amorphous Hf48Nb22La20Ba10 oxide / r²SCAN+rVV10 (remark: a learned potential made the glass) / cv (harmonic, 500 K): 0.367 J/(g K) / cv (harmonic, 600 K): 0.378 J/(g K)
a-Zr0.7Ti0.3O2 / r²SCAN+rVV10 (remark: a learned potential made the glass) / cv (harmonic, 100 K): 0.187 J/(g K) / cv (harmonic, 150 K): 0.302 J/(g K) / cv (harmonic, 200 K): 0.392 J/(g K) / cv (harmonic, 250 K): 0.459 J/(g K) / cv (harmonic, 300 K): 0.508 J/(g K) / cv (harmonic, 400 K): 0.569 J/(g K)